Calculations on Ta₃O₇F [Cmmm] with PBEsol yield a unit cell volume of 264.6 Å³ and a number of atoms in the cell of 22.
Calculations on CdBeSeTe [Pmm2] with r2SCAN yield a conventional cell volume of 101.8 Å³, a number of atoms in the cell of 4 and a volume per atom of 25.46 Å³.
Calculations on GaRbH₄ [I4₁/amd] with r2SCAN yield a unit cell volume (Z = 4) of 391.7 Å³.
With PBEsol, we obtain for Bi₃SbO₆ [Pc] a unit-cell volume (20 atoms) of 317.2 Å³.
Calculations on Ti2N [P-31m] with r2SCAN yield a unit cell volume of 109.5 Å³, a number of formula units Z of 3 and a volume per atom of 12.17 Å³.
With LDA, we obtain for Ga4Te3Se3 [P1] a unit cell volume of 268.1 Å³, a number of formula units Z of 1 and a volume per atom of 26.81 Å³.
Calculations on KCaCO3F [P-6m2] with SevenNet-0 (machine-learned potential) yield a cell volume (7 atoms) of 104.4 Å³.
With PBEsol, we obtain for SnSiO₄ [Pmn2₁] a cell volume V of 119.3 Å³ and a number of formula units Z of 2.
Calculations on SnCd₂La₅ [I4/mcm] with HSE12s yield a unit-cell volume (Z = 4) of 1061 Å³.
With PBE, we obtain for Ni₂MnFe₃B₆ [Amm2] a volume of the conventional unit cell of 194.7 Å³ and a number of atoms in the cell of 24.
Calculations on CmPt₂ [Fd3̄m] with r2SCAN yield a unit cell volume (24 atoms) of 457.5 Å³ and a volume per atom of 19.06 Å³.
Calculations on AgKO₂ [Pmmm] with PET-MAD-S 1.6 (machine-learned potential) yield a unit-cell volume of 62.09 Å³ and a number of atoms in the cell of 4.